Formula & Symmetry & Functional & Result \\
\hline
Cs$_2$F$_4$H$_2$Sn & I4/mmm & r2SCAN+rVV10 & volume of the conventional unit cell (18 atoms) 364.1 Å³ \\
Pb2Sn4Se5Te & P3m1 & DFT (r2SCAN) & volume of the conventional unit cell 348.3 Å³; number of formula units Z 1; volume per atom 29.03 Å³ \\
AsBi$_3$Ga$_4$ & P$\bar{4}$3m & SCAN & volume of the conventional unit cell 235.1 Å³; number of atoms in the cell 8 \\
Co$_3$MgP$_2$ & C2/m & DFT (r2SCAN) & volume of the conventional unit cell (36 atoms) 430.9 Å³; volume per atom 11.97 Å³ \\
KLaN2H2 & I4/mcm & hybrid DFT (HSE06) & volume of the conventional unit cell 392.9 Å³; number of formula units Z 4 \\
Zr2PtNiSn2 & R3m & DFT (PBE) & volume of the conventional unit cell (hexagonal axes, 18 atoms) 373.1 Å³; volume per atom 20.73 Å³ \\
InN$_6$Sc$_2$Y$_3$ & Cmmm & SevenNet-0 (machine-learned potential) & volume of the conventional unit cell (Z = 2) 325.2 Å³; volume per atom 13.55 Å³ \\
As$_2$LiSSc$_3$Te & R3m & DFT (r2SCAN) & volume of the conventional unit cell (hexagonal axes, Z = 3) 506.9 Å³; volume per atom 21.12 Å³ \\
Sr2FeTiO6 & Fm-3m & DFT (r2SCAN) & volume of the conventional unit cell (40 atoms) 464.0 Å³ \\
GeHfO$_4$ & P6$_3$mc & DFT (r2SCAN) & volume of the conventional unit cell 301.3 Å³; number of atoms in the cell 12 \\
silver diphosphide & P2$_1$/c & PET-OMat-S (machine-learned potential) & volume of the conventional unit cell (Z = 4) 230.3 Å³ \\
Cd$_5$OS$_4$ & I$\bar{4}$ & r2SCAN+rVV10 & volume of the conventional unit cell 457.2 Å³; number of atoms in the cell 20 \\
Ga$_2$InN$_4$Sc & C2/m & DFT (r2SCAN) & volume of the conventional unit cell 170.9 Å³; number of formula units Z 2; volume per atom 10.68 Å³ \\
AgCo$_2$La$_6$ & Immm & DFT (r2SCAN) & volume of the conventional unit cell 1024 Å³; number of formula units Z 4 \\
FScSe & C2/m & vdW-DF & volume of the conventional unit cell 231.1 Å³; number of formula units Z 4 \\
In6PNAs2Sb2 & Cm & DFT (r2SCAN) & volume of the conventional unit cell 657.5 Å³; number of formula units Z 2 \\